DFT results

Ca3Zn2Ge4 (C2/m) by r²SCAN -> elastic constant C44 36.8 GPa, elastic constant C55 35.1 GPa, elastic constant C66 56.5 GPa, elastic constant C15 4.5 GPa, elastic constant C25 -4.7 GPa, elastic constant C35 -4.1 GPa
LaPt4Ga (Cmmm) by r²SCAN -> elastic constant C11 240 GPa, elastic constant C12 121 GPa, elastic constant C13 135 GPa, elastic constant C22 252 GPa, elastic constant C23 128 GPa, elastic constant C33 306 GPa